AgY2NaSe4 (space group P2/m, No. 10) was studied in r2SCAN+rVV10, where its unit cell volume (Z = 1) equals 195.0 Å³.
Within r2SCAN meta-GGA, TaO3 (space group Pm-3m) is found to have a unit cell volume (4 atoms) of 60.60 Å³.